Calculated properties

ReK₂H₉ (P6̄2m, No. 189), conduction-band electrons by r²SCAN + spin-orbit coupling => thermopower S with 1e+18 carriers/cm³ at 600 K -804 μV K⁻¹, thermopower S with 1e+19 carriers/cm³ at 600 K -606 μV K⁻¹, thermopower S with 1e+20 carriers/cm³ at 600 K -407 μV K⁻¹, thermopower S with 1e+21 carriers/cm³ at 600 K -206 μV K⁻¹
TlBS2 (R-3m), holes by HSE06 + spin-orbit coupling => thermopower S with 1e+18 carriers/cm³ at 600 K 766 μV K⁻¹, thermopower S with 1e+19 carriers/cm³ at 600 K 567 μV K⁻¹, thermopower S with 1e+20 carriers/cm³ at 600 K 369 μV K⁻¹, thermopower S with 1e+21 carriers/cm³ at 600 K 172 μV K⁻¹
Bi₂Sr₅Te₂S₆ (P3̄m1, No. 164), hole carriers by HSE06 + spin-orbit coupling => thermopower S with 1e+18 carriers/cm³ at 600 K 445 μV K⁻¹, thermopower S with 1e+19 carriers/cm³ at 600 K 260 μV K⁻¹, thermopower S with 1e+20 carriers/cm³ at 600 K 90 μV K⁻¹
La₂SiO₇C (P1̄, No. 2), hole carriers by HSE06 + spin-orbit coupling => thermopower S with 1e+18 carriers/cm³ at 600 K 714 μV K⁻¹, thermopower S with 1e+19 carriers/cm³ at 600 K 515 μV K⁻¹, thermopower S with 1e+20 carriers/cm³ at 600 K 318 μV K⁻¹, thermopower S with 1e+21 carriers/cm³ at 600 K 131 μV K⁻¹